compound, space group, functional, remark, result
F11 Ni2 Tl7, Imm2, r2SCAN+U, -, volume of the unit cell (40 atoms) 739.6 Å³; volume per atom 18.49 Å³
W3C2, R-3c, r2SCAN+SOC, -, "volume of the unit cell (hexagonal axes, Z = 6) 350.6 Å³"
diopside-type CaMgGe2O6, -, r²SCAN, -, volume of the unit cell (40 atoms) 474.8 Å³; volume per atom 11.87 Å³
Zn3Cd4SeTe6, Cm, GGA-PBEsol, -, volume of the unit cell 853.8 Å³; number of atoms in the cell 28
Ge1 Nb2, Fddd, r²SCAN, -, volume of the unit cell 818.4 Å³; number of atoms in the cell 48
In1 Li2 O4 Rh1, P-3m1, PET-OMAD-S+D3(BJ) (machine-learned potential), -, volume of the unit cell (8 atoms) 97.95 Å³; volume per atom 12.24 Å³
Cu1 Fe1 Nb1 O4, P4_322, PBE+U, -, volume of the unit cell 369.3 Å³; number of formula units Z 4
Cd1 Cu2 S2 Se2 Si1, Fmm2, MACE-MPA-0 (machine-learned potential), -, volume of the unit cell 684.2 Å³; number of formula units Z 4; volume per atom 21.38 Å³
In5 Mg4 Zn1, P4/mmm, PET-OMat-S (machine-learned potential), doubtful: it relaxed to a cell whose proportions differ from the given one's by over 8%, volume of the unit cell 232.1 Å³; number of formula units Z 1
C1 Si3, R3m, GGA-PBEsol, -, volume of the unit cell (hexagonal axes) 342.3 Å³; number of formula units Z 6; volume per atom 14.26 Å³
Ca4TeSe3, P2/c, r2SCAN+rVV10, -, volume of the unit cell 436.8 Å³; number of atoms in the cell 16; volume per atom 27.30 Å³
As1 Ga4 P2 Sb1, Cm, DFT-LDA, -, volume of the unit cell 354.7 Å³; number of formula units Z 2; volume per atom 22.17 Å³
Au2 Pb1 Se4 Zr1, Imm2, GGA-PBE, -, volume of the unit cell 437.8 Å³; number of atoms in the cell 16
KRbAl2Ge2O8, P3, SevenNet-0 (machine-learned potential), -, volume of the unit cell 228.9 Å³; number of atoms in the cell 14
In2 S5, C2/m, PET-MAD-S 1.6+D3(BJ) (machine-learned potential), -, volume of the unit cell (Z = 2) 327.9 Å³; volume per atom 23.42 Å³
Al1 In1 Zr4, Pmmn, GGA-PBEsol, -, volume of the unit cell 249.5 Å³; number of formula units Z 2